With an estimate of Ce³⁺'s light (r2SCAN+U ΔSCF and a learned potential's force constants), we obtain for triclinic Li4CaGd4Mg3Si4O16F8 (space group P1, No. 1) an estimated Stokes shift of the Ce³⁺ emission of 0.37 eV and a predicted full width at half maximum of each of the two Ce³⁺ emission sub-bands at room temperature of 259 meV.